With DFT (r2SCAN), we obtain for Ta8Ag (I4/mmm) a DOS within ~0.2 eV of EF of 0.809 states/eV per atom.

With optB88-vdW, we obtain for SrMgZnGa2 (I-4m2) (at 1 GPa) a DOS within ~0.2 eV of EF of 0.419 states/eV per atom.

Calculations on La2LuO3 (P-3m1) with HSEsol+SOC yield a DOS within ~0.2 eV of EF of 0.392 states/eV per atom.

Calculations on Ta5Mn4Ir (P4/mmm) (+2.4% uniaxial strain along [110]) with hybrid DFT (HSE06) yield a DOS within ~0.2 eV of EF of 0.408 states/eV per atom.